Simulation summary

YbZn13 [Fm-3c]
functional: DFT (r2SCAN)
colour CIELAB (L*): 87
colour CIELAB (a*): 0.00
colour CIELAB (b*): -2
colour CIELAB (C*): 2

Ca4PdIn [C2/c]
functional: DFT (r2SCAN)
colour CIELAB (L*): 84
colour CIELAB (a*): -1
colour CIELAB (b*): 7
colour CIELAB (C*): 7

Au7In2SnBi2 [C2/m]
functional: DFT (r2SCAN)
colour CIELAB (L*): 89
colour CIELAB (a*): 0.00
colour CIELAB (b*): 5
colour CIELAB (C*): 5

Sc2VInC [P4/mmm]
functional: DFT (r2SCAN)
colour CIELAB (L*): 75
colour CIELAB (a*): 0.00
colour CIELAB (b*): 0.00
colour CIELAB (C*): 0.00

La2Ni4RhGe3 [P-4m2]
functional: DFT (r2SCAN)
colour CIELAB (L*): 76
colour CIELAB (a*): 4
colour CIELAB (b*): 5
colour CIELAB (C*): 7

Ti4GaSnN2 [P-6m2]
functional: DFT (r2SCAN)
colour CIELAB (L*): 79
colour CIELAB (a*): -2
colour CIELAB (b*): 4
colour CIELAB (C*): 5

CaPtSi2 [Cmcm]
functional: DFT (r2SCAN)
colour CIELAB (L*): 67
colour CIELAB (a*): 4
colour CIELAB (b*): -1
colour CIELAB (C*): 4

LaMg2 [P6_3/mmc]
functional: DFT (r2SCAN)
colour CIELAB (L*): 86
colour CIELAB (a*): -1
colour CIELAB (b*): 6
colour CIELAB (C*): 6